| crystal | space group | functional | result |
|---|---|---|---|
| Al6Ga4PdAgLi6 | P-62m | DFT-PBEsol | conventional cell volume (Z = 1) 278.7 Å³ |
| GaPt2Mg3Y3 | P-62m | DFT-r2SCAN | unit cell volume 194.7 Å³; number of formula units Z 1 |
| BaCuBiTe3 | P21/m | DFT-PBEsol | unit-cell volume 389.4 Å³; number of atoms in the cell 12 |
| LiBiHf2O6 | I-42m | CHGNet 0.3.0 (machine-learned potential) | cell volume (20 atoms) 263.6 Å³ |